Crystal & Symmetry & System & Theory & Remark & Result \\
\hline
SrYAuS$_3$ & Cmcm & - & r²SCAN & - & calculated derivative of the smallest direct gap with respect to ln V -0.54 eV; modulus of hydrostatic compression 58.8 GPa \\
Ga$_2$PSb & Cm & - & SCAN+rVV10 & - & volume 23.9 Å³/atom \\
LaBi2 & Cmmm & - & r2SCAN+rVV10 & - & Im ε$_{inter}$ at ħω = 0.5 eV 53; Im ε$_{inter}$ at ħω = 0.75 eV 35; Im ε$_{inter}$ at ħω = 1 eV 30; Im ε$_{inter}$ at ħω = 1.25 eV 21; Im ε$_{inter}$ at ħω = 1.5 eV 21; Im ε$_{inter}$ at ħω = 2 eV 22 \\
Ba$_3$Sr$_3$P$_3$ICl$_2$ & Cm & - & r²SCAN & - & formation energy -1.87 eV per atom \\
Zn2GeSe4 & I-42m & - & r²SCAN & signs depend on the cell's orientation & second-order non-linear optical coefficient d14 -42.3 pm/V \\
K3Sr(CO3)(PO4) & P21/m & - & r²SCAN & - & volume 16.1 Å³/atom \\
Bi$_4$SeS$_5$ & C2/m & vacancy on the sulfur sublattice, Wyckoff site 4i, x = 0.33, y = 0, z = 0.65 & DD-RSH-CAM & further charges may be stable & (+2/+1) double donor level above the valence band 0.90 eV; (+2/+1) double donor level below the conduction band 0.00 eV; (+1/0) donor level above the valence band 0.90 eV; donor ionization energy (+1/0) 0.00 eV \\
BaYbAgS$_3$ & C2/m & - & r²SCAN & - & volume 24.3 Å³/atom \\
LaWFe$_{11}$ & Imm2 & - & r²SCAN & - & minimum Fe–Fe interatomic distance 2.38 angstrom; shortest W–Fe distance 2.41 angstrom; shortest La–Fe distance 3.06 angstrom \\
Ag3BiF7 & Cm & - & r2SCAN shifted to the HSE06 gap & - & long-wavelength limit of the optical refractive index n$_∞$ 2.70; high-frequency dielectric constant 7.27; double refraction at long wavelengths 1.910; birefringence at 589 nm 1.002; threshold energy for direct absorption of 1 per micrometer 0.78 eV; calculated excess of the optical onset over the energy gap 0.01 eV \\
monoclinic HfO$_2$ & - & lanthanum substitutional on hafnium paired with hydrogen in an interstitial position & HSE06 & the host may rearrange around La_Hf–H_i(+2); shallow levels aren't counted & maximum stable defect charge q 2 e \\
Sr$_4$PdAu & C2/c & - & r2SCAN+rVV10 & - & DOS at the Fermi level 0.69 per eV per atom \\
C$_{18}$H$_{30}$CoN$_8$O$_{10}$ & P-1 & - & r2SCAN+rVV10 & - & conduction-band density-of-states effective mass 6.0 m₀; effective density of states in the conduction band at room temperature 3.7e+20 cm⁻³; splitting between the lowest CB and the next like-spin CB 0.04 eV; energy offset to the CBM of the other spin channel 0.07 eV; hole density-of-states effective mass 17 m₀; effective DOS N$_v$ (T = 300 K) 1.7e+21 cm⁻³ \\
BaSrPtAl & R3m & - & r2SCAN+rVV10 & - & plasma frequency ω$_p$ 2.84 eV; rms Fermi velocity ⟨v_F²⟩^(1/2) 4.05 ×10⁵ m/s; product of electrical resistivity ρ and carrier mean free path λ 28.8 ×10⁻¹⁶ Ω m²; minimum plasma frequency 1.82 eV; highest plasma frequency ω$_p$ in any direction 3.23 eV; product of resistivity and electron mean free path along the most favourable axis 22.9 ×10⁻¹⁶ Ω m² \\
I-42d cadmium tin phosphide (101)/I-42d cadmium tin arsenide (101) junction, coincidence cell 3 & - & - & HSE06 & not checked against measurements & ΔE$_v$ (CdSnP$_2$ relative to CdSnAs$_2$) -0.45 eV; ΔE$_c$ (CdSnP$_2$ relative to CdSnAs$_2$) 0.57 eV \\
Y$_3$CuGa$_{12}$ & P4/mmm & - & r²SCAN & - & per-atom electron population of the occupied Ga(4p) states 2.0; mean energy of the filled gallium 4p states measured from the Fermi level -3.59 eV \\